First-principles data

Calculations on hexagonal Zr<sub>4</sub>GaC<sub>2</sub>S in P-6m2 with r2SCAN yield a bulk modulus of 150 GPa.
With r2SCAN, we obtain for tetragonal Ba3SnRuO7 in I4mm a bulk modulus of 128 GPa.
With r2SCAN, we obtain for hexagonal LaYSc<sub>6</sub> in P-6m2 a bulk modulus of 47 GPa.
Calculations on monoclinic CaLa<sub>2</sub>Au<sub>8</sub> in C2/m with r2SCAN yield a bulk modulus of 86 GPa.
Calculations on Zr2PtGa8 in P4/mmm with r2SCAN yield a bulk modulus of 110 GPa.
Calculations on monoclinic Ba<sub>8</sub>Cr<sub>3</sub>N<sub>8</sub> in C2/m with r2SCAN yield a bulk modulus of 48 GPa.
Calculations on trigonal Ba<sub>2</sub>MgSn<sub>6</sub> in P-3m1 with r2SCAN yield a bulk modulus of 41 GPa.
With r2SCAN, we obtain for Y2CF2 in P-3m1 a bulk modulus of 124 GPa.
With r2SCAN, we obtain for cubic Ba<sub>2</sub>InNbO<sub>6</sub> in Fm-3m a bulk modulus of 157 GPa.
With r2SCAN, we obtain for monoclinic Hf<sub>2</sub>ZrTiN<sub>4</sub> in P2/m a bulk modulus of 269 GPa.
With r²SCAN+rVV10, we obtain for rhombohedral AlSiSe in R-3m a bulk modulus of 38 GPa.
Calculations on orthorhombic Tl<sub>5</sub>Nb<sub>2</sub>S<sub>4</sub>Br<sub>9</sub> in Immm with r²SCAN+rVV10 yield a bulk modulus of 24 GPa.
Calculations on triclinic Na<sub>2</sub>Co(SeO<sub>4</sub>)<sub>2</sub>·2H<sub>2</sub>O in P-1 with r²SCAN+U yield a bulk modulus of 48 GPa.
With PET-OMat-S (machine-learned potential), we obtain for tetragonal Ti<sub>2</sub>FeIr<sub>2</sub>PdZn<sub>2</sub> in P-4m2 a bulk modulus of 191 GPa.
Calculations on orthorhombic Y<sub>3</sub>ZnAl in Cmcm with r2SCAN yield a bulk modulus of 58 GPa.
Calculations on cubic LaSm<sub>3</sub>N<sub>4</sub> in Pm-3m with MACE-MPA-0 (machine-learned potential) yield a bulk modulus of 142 GPa.
With PBEsol, we obtain for RbKLi2Se2 in P4mm a bulk modulus of 25 GPa.
With r2SCAN, we obtain for orthorhombic CsHg<sub>2</sub> in Imma a bulk modulus of 12 GPa.
With r²SCAN+rVV10, we obtain for tetragonal La<sub>5</sub>IrS<sub>4</sub> in I4/mmm a bulk modulus of 83 GPa.
With r2SCAN, we obtain for trigonal PdSb<sub>2</sub>O<sub>6</sub> in P-31m a bulk modulus of 140 GPa.
Calculations on trigonal Bi<sub>2</sub>Sn<sub>2</sub>Te<sub>5</sub> in P-3m1 with r²SCAN+rVV10 yield a bulk modulus of 30 GPa.
With PBEsol, we obtain for trigonal SrBeSbH in P3m1 a bulk modulus of 53 GPa.
Calculations on orthorhombic La<sub>12</sub>AlSi<sub>5</sub> in Immm with r2SCAN yield a bulk modulus of 43 GPa.
With r2SCAN, we obtain for tetragonal AgMnOTe in P4/nmm a bulk modulus of 67 GPa.